DFT results

compound  symmetry  functional  remark  result
ZnTe  -  SevenNet-l3i5 (machine-learned potential)  -  conventional cell volume (Z = 4) 236.7 Å³
antiperovskite K$_{3}$AuO  -  PBEsol  -  conventional cell volume 141.0 Å³; number of atoms in the cell 5
Cs$_{2}$Cd$_{2}$OSe$_{2}$  No. 2  SevenNet-0 (machine-learned potential)  -  conventional cell volume 219.4 Å³; number of atoms in the cell 7; volume per atom 31.34 Å³
HfRhSi$_{2}$  No. 31  PBEsol  -  conventional cell volume (8 atoms) 118.2 Å³
Ga8P7As  P3m1  r2SCAN+D4  -  conventional cell volume 324.9 Å³; number of formula units Z 1; volume per atom 20.31 Å³
Y$_{2}$AlSi$_{2}$  No. 71  r2SCAN  -  conventional cell volume (Z = 2) 203.7 Å³; volume per atom 20.37 Å³
ordered NaTa$_{0.5}$Nb$_{0.5}$O$_{3}$  No. 123  PBE  -  conventional cell volume (10 atoms) 125.9 Å³
ordered Ge$_{0.5}$Sn$_{0.5}$  No. 51  r2SCAN  -  conventional cell volume (4 atoms) 115.4 Å³
SrNiCuGa  No. 160  r2SCAN  -  conventional cell volume (hexagonal axes) 239.9 Å³; number of atoms in the cell 12
LiCuO$_{2}$  No. 12  PBE  -  conventional cell volume 78.57 Å³; number of atoms in the cell 8; volume per atom 9.821 Å³
Ba$_{2}$Ca$_{2}$GaSn  No. 2  PET-OMAD-S (machine-learned potential)  -  conventional cell volume 428.5 Å³; number of atoms in the cell 12
Sr$_{2}$ScNbO$_{6}$  No. 25  MACE-MPA-0 (machine-learned potential)  -  conventional cell volume (Z = 1) 139.4 Å³; volume per atom 13.94 Å³
Te  Pm-3m  PBE  -  conventional cell volume 32.67 Å³; number of atoms in the cell 1
SnSi$_{2}$O$_{6}$  No. 5  PBEsol  -  conventional cell volume (18 atoms) 253.1 Å³; volume per atom 14.06 Å³
HfTa  Pm-3m  optB88-vdW  -  conventional cell volume 39.61 Å³; number of formula units Z 1; volume per atom 19.81 Å³
HoGaBr$_{6}$  No. 166  r2SCAN+rVV10  -  conventional cell volume (hexagonal axes, Z = 3) 1044 Å³
L10 NiFe  -  r2SCAN  -  conventional cell volume 22.30 Å³; number of atoms in the cell 2
GaAl$_{3}$As$_{2}$Sb$_{2}$  No. 8  vdW-DF2  -  conventional cell volume 458.2 Å³; number of formula units Z 2; volume per atom 28.64 Å³
B$_{2}$NP  No. 187  rev-vdW-DF2  -  conventional cell volume 52.61 Å³; number of atoms in the cell 4
CdSn$_{4}$Te$_{5}$  No. 156  r2SCAN+rVV10  -  conventional cell volume 329.2 Å³; number of atoms in the cell 10
Na2Cr2MnO7  P-421m  PBE+U  -  conventional cell volume (24 atoms) 371.8 Å³
TiAuGa  No. 187  PET-MAD-S 1.6 (machine-learned potential)  doubtful: it relaxed to a cell whose proportions differ from the given one's by over 8%  conventional cell volume 100.8 Å³; number of formula units Z 2
Zr$_{3}$Ta$_{8}$C$_{7}$  No. 164  r2SCAN  -  conventional cell volume 243.9 Å³; number of atoms in the cell 18
WCuAl$_{10}$  No. 148  PET-OMat-S (machine-learned potential)  -  conventional cell volume (hexagonal axes) 565.0 Å³; number of atoms in the cell 36